Q: What does Stillinger-Weber (force field) give for Hg5SSe2Te2 (space group R3m)?
A: The cell volume V (hexagonal axes, 30 atoms) is 886.6 Å³.

Q: What does CHGNet 0.3.0 (machine-learned potential) give for cubic rubidium scandium silver chloride (Rb$_{2}$ScAgCl$_{6}$) (space group Fm-3m)?
A: The unit-cell volume is 1157 Å³ and the number of atoms in the cell is 40.

Q: What does PET-OMAD-S (machine-learned potential) give for monoclinic platinum bismuth antimonide (Pt$_{2}$Bi$_{3}$Sb) (space group P2$_{1}$)?
A: The conventional cell volume (12 atoms) is 294.7 Å³ and the volume per atom is 24.56 Å³.

Q: What does r2SCAN+rVV10 give for Zn5TeS6 (space group C2/c)?
A: The unit cell volume is 986.9 Å³, the number of formula units Z is 4 and the volume per atom is 20.56 Å³.

Q: What does rev-vdW-DF2 give for hexagonal tungsten molybdenum titanium carbide (WMoTiC$_{3}$) (space group P-6)?
A: The unit cell volume is 63.05 Å³, the number of atoms in the cell is 6 and the volume per atom is 10.51 Å³.

Q: What does hybrid DFT (HSE06) give for cubic rubidium cadmium zinc fluoride (Rb$_{2}$CdZnF$_{6}$) (space group Fm-3m)?
A: The unit cell volume is 634.0 Å³ and the number of formula units Z is 4.

Q: What does DFT-PBEsol give for cubic barium strontium silver antimonide (BaSrAgSb) (space group F-43m)?
A: The unit cell volume is 513.1 Å³, the number of atoms in the cell is 16 and the volume per atom is 32.07 Å³.

Q: What does DFT-PBE give for orthorhombic Ga$_{4}$PAs$_{3}$ (space group Pmm2)?
A: The volume of the conventional unit cell is 186.2 Å³ and the number of formula units Z is 1.

Q: What does r2SCAN+SOC give for tetragonal Mg$_{4}$Au$_{3}$Ga intermetallic (space group P4/mmm)?
A: The unit cell volume is 141.2 Å³ and the number of atoms in the cell is 8.

Task: estimate the r2SCAN+U result for hexagonal Na$_{4}$Mn$_{3}$Si$_{2}$O$_{9}$ (space group P-62m).
Answer: volume of the unit cell (18 atoms) 264.6 Å³

Q: What does PET-OMat-S (machine-learned potential) give for tetragonal CaNb$_{2}$In$_{4}$ intermetallic (space group I4/mmm)?
A: The cell volume V (14 atoms) is 317.3 Å³ and the volume per atom is 22.67 Å³.

Task: estimate the DFT (r2SCAN) result for orthorhombic CaInSn$_{4}$ intermetallic (space group Immm).
Answer: unit cell volume (12 atoms) 336.3 Å³ and volume per atom 28.03 Å³

Q: What does DFT-PBEsol give for tetragonal magnesium copper titanium sulfide (MgCu$_{2}$TiS$_{4}$) (space group I-4)?
A: The unit cell volume is 307.7 Å³ and the number of formula units Z is 2.

Task: estimate the HSE06+D3 result for orthorhombic ErSCl (space group Pmmn).
Answer: unit cell volume (Z = 2) 149.7 Å³ and volume per atom 24.95 Å³

Task: estimate the PET-OMat-S (machine-learned potential) result for tetragonal Hf$_{2}$ZrCN$_{2}$ (space group I4/mmm).
Answer: volume of the unit cell 145.6 Å³ and number of atoms in the cell 12

Q: What does DFT-PBEsol give for monoclinic tantalum niobium silicide (Ta$_{8}$Nb$_{2}$Si$_{5}$) (space group C2/m)?
A: The conventional cell volume is 515.2 Å³ and the number of formula units Z is 2.